First-principles data

r²SCAN predicts that Ni₂TbP₂ [#139] (remark: 4f levels left out) has a computed E_g of 0.00 eV.
HSE06 predicts that AlGa₄YN₆ [#156] has a computed E_g of 3.08 eV.
HSE06 gives rock-salt terbium nitride (remark: 4f levels left out) a computed E_g of 0.79 eV.
HSE06 gives BeSr₂Ge₂O₇ [#113] a computed E_g of 5.59 eV.
evGW0@r²SCAN predicts that Pb₂K₂AsP [#160] has a computed E_g of 0.43 eV.
WC predicts that MoHf₄Si₃C₈ [#156] has a computed E_g of 0.00 eV.
r²SCAN predicts that Pd₄W [#166] has a computed E_g of 0.00 eV.
HSE06 predicts that InAgSeS [#9] has a computed E_g of 1.22 eV.
SOGGA11 predicts that In4GaBP6 [C222] (on the lattice of In4GaBAs6) (remark: doubtful: the gap is so narrow that the bands may be crossed or inverted) has a computed E_g of 0.12 eV.
HSE06 gives tetraindium triselenide [#166] (in the In₄Te₃ lattice) a computed E_g of 0.00 eV. Experiment gives unstrained In4Se3 (Pnnm) a band gap of 0.65 eV.
HSE06 predicts that ZnSiN2 [I-42d] (at 4.5 GPa) has a computed E_g of 4.61 eV.
HSE06 predicts that GaAlZn₃CdNa₂S₈ [#1] has a computed E_g of 3.53 eV.
r²SCAN-L gives a (001)-oriented surface of IrRu₅Nb₄ [#2] (12.2 Å thick film) a computed E_g of 0.00 eV.
HSE06 predicts that Cs₂Te₂O₅ [#61] has a computed E_g of 3.83 eV.
HSE06 predicts that Cd₂MgSTe₂ [#5] has a computed E_g of 1.24 eV.
r²SCAN+SOC gives MgPt₃ [#65] a computed E_g of 0.00 eV.